Simulation summary

[GGA-PBE] ZnIn2SnO6 (P-6m2): unit cell volume = 132.6 Å³, number of formula units Z = 1, volume per atom = 13.26 Å³
[r²SCAN] Mg2Al2S5 (P-3m1): unit cell volume = 182.1 Å³, number of formula units Z = 1
[PET-OMAD-S (machine-learned potential)] AgAl (P6_3/mmc): unit cell volume = 64.41 Å³, number of atoms in the cell = 4
[SevenNet-l3i5 (machine-learned potential)] Ba2Zn2OSe2F2 (I4/mmm): unit cell volume (18 atoms) = 360.1 Å³
[GGA-PBEsol] AuPd4 (I4/mmm): unit cell volume = 150.3 Å³, number of atoms in the cell = 10, volume per atom = 15.03 Å³
[r²SCAN+U] LiFeCl3 (Amm2): unit cell volume (40 atoms) = 827.6 Å³, volume per atom = 20.69 Å³
[r²SCAN] Al3PSb2 (P3m1): unit cell volume = 315.8 Å³, number of atoms in the cell = 12
[r²SCAN+rVV10] 1T-TiS2 (P-3m1): unit cell volume = 57.84 Å³, number of atoms in the cell = 3, volume per atom = 19.28 Å³